Computed values

| Compound | Symmetry | Case | Method | Result |
|---|---|---|---|---|
| cubic manganese hexafluorozirconate | - | - | PET-OMat-S (machine-learned potential) | cell volume per atom 18.0 Å3/atom |
| RbZn4(BO3)3 | P2/c | barium-for-rubidium substitution (BaRb), growth conditions giving the lowest defect formation energy | r2SCAN with HSE06 band edges | ΔE_f(q = +1) with the Fermi energy at the VBM -2.98 eV; ΔE_f(q = -1) with the Fermi energy at the VBM 5.56 eV |
| BaWF6 | C2/m | - | r2SCAN+U | average Bader charge of Ba 1.79 e; average Bader charge of W 2.74 e; average Bader charge of F -0.75 e |
| ScRh2Al | Fm-3m | - | DFT (r2SCAN) | DOS at the Fermi level 0.12 per eV per atom |
| Mg3ZnO4 | Pmmm | - | DFT (r2SCAN) | linear pressure coefficient of E_g 38.1 meV/GPa; calculated volume deformation potential of the band gap a_V -6.58 eV; calculated volume deformation potential of the minimum direct band gap -7.87 eV; bulk modulus 173 GPa |
| BaSnAs | P4/nmm | - | r2SCAN+rVV10 | principal component of the electric field gradient at the arsenic site 15.8 ×10²¹ V/m²; As-site field-gradient asymmetry parameter 0.00; absolute value of eQV_zz/h at the arsenic nucleus 118 MHz; highest As NQR frequency 59.2 MHz |
| Co4Si3 | Pnma | - | DFT (r2SCAN) | magnetic moment 0.42 μB per atom |
| Mg3Zr12Ti | P4/mmm | - | DFT (r2SCAN) | cell volume per atom 22.4 Å3/atom |